Computed values

| Crystal | Space group | Theory | Remark | Result |
|---|---|---|---|---|
| Cl$_{9}$CrCu$_{2}$K$_{3}$ | C2/m | r²SCAN+U | - | mean Bader charge (K) 0.89 e; mean Bader charge (Cu) 0.86 e; mean Bader charge (Cr) 1.66 e; mean Bader charge (Cl) -0.67 e |
| ErMn₂Ge₂ (erbium manganese germanide) | I4/mmm, no. 139 | r²SCAN+DMFT at 600 K with a fixed double counting | 4f levels left out | daylight transmittance of a metal's 10 nm film by DMFT 28 %; paramagnet's gap in DMFT's optics 0.0 eV; weight of the conductivity under 0.5 eV by DMFT, as a share of the bands' 58 %; absorption coefficient at 5000 nm by DMFT 17.8 per μm; reflectance at 5000 nm by DMFT 75 %; solar absorptance of a flat surface by DMFT 50 % |